Computed values

r²SCAN+rVV10 gives Ag2ZnP2S6 [C2/c] a cell volume (Z = 8) of 1791 Å³.
r²SCAN+rVV10 predicts that triclinic Pb15MnS48 [P1] has a cell volume (64 atoms) of 1635 Å³.
r2SCAN predicts that AlAsO4 [P3121] has a cell volume of 247.1 Å³ and a number of atoms in the cell of 18.
r²SCAN+rVV10 gives hexagonal AgTa3S6 [P-62m] a cell volume (Z = 1) of 202.3 Å³ and a volume per atom of 20.23 Å³.
r²SCAN+rVV10 predicts that monoclinic CsNbBr6 [C2/c] has a cell volume of 1038 Å³ and a number of formula units Z of 4.
r2SCAN predicts that hexagonal Sc3CuIn2Al3 [P-62m] has a cell volume of 172.9 Å³, a number of formula units Z of 1 and a volume per atom of 19.21 Å³.
HSE06 gives tetragonal USn [I4_1/amd] (remark: doubtful: it relaxed to a cell whose proportions differ from the given one's by over 8%) a cell volume of 225.6 Å³ and a number of formula units Z of 4.
r²SCAN+SOC gives rhombohedral Nb2AlC [R-3m] a cell volume (hexagonal axes) of 177.8 Å³ and a number of atoms in the cell of 12.